Computed values

* Cr8Mn3AgS16 (R3m): r2SCAN meta-GGA net magnetization 0.85 T, degree of spin polarisation at the Fermi energy 100 %
* Sc2FeAg (P4/mmm): r2SCAN meta-GGA net magnetization 0.16 T, degree of spin polarisation at the Fermi energy -25 %
* Am3Si4 (Immm): r2SCAN meta-GGA net magnetization 0.60 T, degree of spin polarisation at the Fermi energy 41 %
* HfCuAl (Imma): r2SCAN meta-GGA net magnetization 0.23 T, degree of spin polarisation at the Fermi energy -8 %